{"compound": "SrGe₅Br₁₂", "space_group": "C2/m, #12", "method": "r2SCAN+rVV10 shifted to the HSE06 gap", "E_onset (direct absorption, α = 1/μm) [eV]": 3.42, "theoretical offset of the absorption onset above the band gap [eV]": 0.48, "E_onset (direct absorption, α = 10/μm) [eV]": 3.98, "α_dir(589 nm) [per μm]": 0.00, "maximum theoretical PV efficiency for a 0.5-micrometer-thick absorber (direct absorption only) [%]": 2.6}
{"compound": "Ba₂MgAu₃Bi₄", "space_group": "P4̄m2, #115", "method": "r2SCAN+rVV10", "D(E_F) [per eV per atom]": 0.15}
{"compound": "CaSbAsO₆", "space_group": "P312, #149", "method": "PBEsol", "m_h* (harmonic average over directions) [m0]": 3.484}
{"compound": "baddeleyite titanium dioxide", "method": "PBEsol", "lowest q = 0 optical phonon frequency ν_opt (minus sign if imaginary) [cm^-1]": 137.4}
{"compound": "NaFeF₆", "space_group": "P4₂nm, #102", "method": "r2SCAN+U", "paramagnetic Curie temperature θ_p [K]": 0.79}
{"compound": "Rh₈AuB₅", "space_group": "C2/m, #12", "method": "r²SCAN", "Rh 4d orbital occupancy per atom": 8.2, "occupied Rh 4d band centre relative to E_F [eV]": -2.91, "Au 5d orbital occupancy per atom": 9.7, "occupied Au 5d band centre relative to E_F [eV]": -4.05, "B 2p orbital occupancy per atom": 2.2, "occupied B 2p band centre relative to E_F [eV]": -4.81}
{"compound": "Y₄AlGe₃", "space_group": "Pmm2, #25", "method": "r²SCAN", "Fermi-level DOS projected onto Y 4d orbitals (per eV per Y atom)": 0.83, "Fermi-level DOS projected onto Al 3p orbitals (per eV per Al atom)": 0.30, "Fermi-level DOS projected onto Ge 4s orbitals (per eV per Ge atom)": 0.007, "Fermi-level DOS projected onto Ge 4p orbitals (per eV per Ge atom)": 0.17}
{"compound": "TlPt2Se3", "space_group": "P-3m1", "method": "HSE06+SOC", "intrinsic Seebeck coefficient at 600 K [uV/K]": 29, "intrinsic Seebeck coefficient at 900 K [uV/K]": 32}